Calculated properties

Task: estimate the MACE-MPA-0 (machine-learned potential) result for hexagonal Ca4Nb2S9 [P6_3/m].
Answer: unit-cell volume 744.7 Å³ and number of formula units Z 2

Task: estimate the r2SCAN+rVV10 result for monoclinic NaSb [P2_1/c].
Answer: unit-cell volume (16 atoms) 466.7 Å³ and volume per atom 29.17 Å³

Q: What does PET-OMAD-S (machine-learned potential) give for hexagonal MgCo6P4 [P-6m2]?
A: The unit-cell volume is 121.1 Å³ and the number of atoms in the cell is 11.

Task: estimate the r2SCAN result for Li2ZrS3 [P-1].
Answer: unit-cell volume 640.8 Å³, number of formula units Z 6 and volume per atom 17.80 Å³

Q: What does PBE give for CaAgAs [P-62m]?
A: The unit-cell volume is 196.0 Å³ and the number of atoms in the cell is 9.

Q: What does HSE06 give for ZB InP?
A: The unit-cell volume (Z = 4) is 205.5 Å³ and the volume per atom is 25.69 Å³.

Q: What does r2SCAN give for Cu4Al7 [I4/mmm]?
A: The unit-cell volume is 308.0 Å³ and the number of atoms in the cell is 22.

Task: estimate the r2SCAN+rVV10 result for hexagonal CaAlSbTe [P6_3mc].
Answer: unit-cell volume 247.0 Å³, number of atoms in the cell 8 and volume per atom 30.88 Å³

Task: estimate the PBEsol result for cubic FeHfF6.
Answer: unit-cell volume 528.6 Å³, number of formula units Z 4 and volume per atom 16.52 Å³

Q: What does PBE+D3(BJ) give for monoclinic SbVS4 [P2/m] (remark: doubtful)?
A: The unit-cell volume is 118.2 Å³ and the number of atoms in the cell is 6.

Task: estimate the r2SCAN+rVV10 result for monoclinic K2NaAcBr6 [P2_1/c].
Answer: unit-cell volume (Z = 2) 693.0 Å³ and volume per atom 34.65 Å³

Task: estimate the r2SCAN result for CeFe2P2 [I4/mmm].
Answer: unit-cell volume 146.9 Å³, number of formula units Z 2 and volume per atom 14.69 Å³

Task: estimate the r2SCAN+rVV10 result for ScGeTe3 [R-3].
Answer: unit-cell volume (hexagonal axes) 930.6 Å³, number of atoms in the cell 30 and volume per atom 31.02 Å³

Task: estimate the r2SCAN result for monoclinic RaGdF5 [C2/c].
Answer: unit-cell volume 451.6 Å³ and number of formula units Z 4

Task: estimate the r2SCAN result for tetragonal Sr2Ga3Al4Sn [P-4m2].
Answer: unit-cell volume (Z = 1) 225.0 Å³

Q: What does r2SCAN+rVV10 give for NH4VO3 [Pbcm]?
A: The unit-cell volume is 322.9 Å³ and the number of atoms in the cell is 36.

Task: estimate the PET-OMat-S (machine-learned potential) result for Mg2Zn3S2Se3 [Imm2].
Answer: unit-cell volume 468.4 Å³, number of formula units Z 2 and volume per atom 23.42 Å³

Q: What does vdW-DF3-opt1 give for monoclinic HgZn2CdS4 [Pm]?
A: The unit-cell volume is 177.8 Å³, the number of formula units Z is 1 and the volume per atom is 22.22 Å³.

Task: estimate the r2SCAN+rVV10 result for La8As4Se3 [C2/m].
Answer: unit-cell volume 911.4 Å³ and number of formula units Z 2

Task: estimate the r2SCAN result for tetragonal LiAuAl2S4 [I-4].
Answer: unit-cell volume (16 atoms) 324.1 Å³ and volume per atom 20.25 Å³

Task: estimate the MACE-MPA-0 (machine-learned potential) result for monoclinic Sc3HfO [Cm].
Answer: unit-cell volume (20 atoms) 378.0 Å³

Q: What does PBEsol give for orthorhombic Sc2Pd8Zn2In3Ga [Immm]?
A: The unit-cell volume is 508.7 Å³ and the number of atoms in the cell is 32.

Q: What does optB88-vdW give for tetragonal TlGaTe2 [I4/mcm]?
A: The unit-cell volume (16 atoms) is 507.0 Å³.

Q: What does PET-OMat-S (machine-learned potential) give for orthorhombic CaTi2O4 [Cmcm]?
A: The unit-cell volume is 306.5 Å³, the number of formula units Z is 4 and the volume per atom is 10.95 Å³.

Task: estimate the r2SCAN result for tetragonal Pb2Fe2OS2F2 [I4/mmm].
Answer: unit-cell volume (18 atoms) 296.6 Å³

Task: estimate the HSE06 result for Hf2TaNbCr8 [P-4m2].
Answer: unit-cell volume (12 atoms) 167.3 Å³

Task: estimate the r2SCAN+rVV10 result for tetragonal BaMoO4 [I4_1/amd].
Answer: unit-cell volume 451.7 Å³, number of atoms in the cell 24 and volume per atom 18.82 Å³

Q: What does PBE give for fluorite-type NiSi2?
A: The unit-cell volume (Z = 4) is 161.4 Å³.

Task: estimate the rev-vdW-DF2 result for BePbSTe [R3m].
Answer: unit-cell volume (hexagonal axes) 277.9 Å³ and number of formula units Z 3

Q: What does LDA give for tetragonal NaAgGa2Te4 [I-42m]?
A: The unit-cell volume is 496.7 Å³ and the number of atoms in the cell is 16.

Task: estimate the r2SCAN result for rock-salt NdS.
Answer: unit-cell volume (8 atoms) 192.8 Å³

Q: What does PBEsol give for rhombohedral Pb6SnTe7 [R-3m]?
A: The unit-cell volume (hexagonal axes, Z = 3) is 1390 Å³.